| formula | space group | case | method | result |
|---|---|---|---|---|
| ScNi8Au3 | R3m, #160 | - | r2SCAN | unit-cell parameter a 4.773 angstrom; c lattice constant 23.25 angstrom |
| Ni8AgCu4Sn3 | Pmmm, #47 | Mn_Ni center (next to 2 Ag, 4 Cu, 4 Ni and 2 Sn), 1 of 16 replaced | r2SCAN | unit-cell parameter a 3.844 angstrom; b 6.992 angstrom; c lattice constant 7.689 angstrom; mean dopant–neighbour distance over the 12 closest atoms 2.662 angstrom; change in average atomic volume 1.246 % |